| formula | space group | case | method | remark | result |
|---|---|---|---|---|---|
| CaZrN2 | R-3m | temperature: 300, mass of: Ca, mass: 87.6 | Boltzmann equation in r²SCAN, with Ca's mass set to 87.6 | - | mean lattice thermal conductivity at 300 K by the Boltzmann equation in r2SCAN, with one element's mass changed 13.34 W/(m K); lattice thermal conductivity in its best direction at 300 K by the Boltzmann equation in r2SCAN, with one element's mass changed 14.22 W/(m K); lattice thermal conductivity in its worst direction at 300 K by the Boltzmann equation in r2SCAN, with one element's mass changed 11.57 W/(m K); ratio of the best direction's lattice thermal conductivity to the worst's at 300 K by the Boltzmann equation in r2SCAN, with one element's mass changed 1.23; mean lattice thermal conductivity with one isotope of each element at 300 K by the Boltzmann equation in r2SCAN, with one element's mass changed 13.83 W/(m K); mean width of the phonons, as a share of their frequency, at 300 K by the Boltzmann equation in r2SCAN, with one element's mass changed 2.20 % |
| BiMnPtO5 | Pbam | temperature: 300, mass of: Pt, mass: 47.9 | Boltzmann equation in r²SCAN, with Pt's mass set to 47.9 | without scattering by spins | mean lattice thermal conductivity at 300 K by the Boltzmann equation in r2SCAN, with one element's mass changed 3.89 W/(m K); lattice thermal conductivity in its best direction at 300 K by the Boltzmann equation in r2SCAN, with one element's mass changed 4.50 W/(m K); lattice thermal conductivity in its worst direction at 300 K by the Boltzmann equation in r2SCAN, with one element's mass changed 3.31 W/(m K); ratio of the best direction's lattice thermal conductivity to the worst's at 300 K by the Boltzmann equation in r2SCAN, with one element's mass changed 1.36; mean lattice thermal conductivity with one isotope of each element at 300 K by the Boltzmann equation in r2SCAN, with one element's mass changed 3.93 W/(m K); lattice thermal conductivity along a at 300 K by the Boltzmann equation in r2SCAN, with one element's mass changed 3.31 W/(m K) |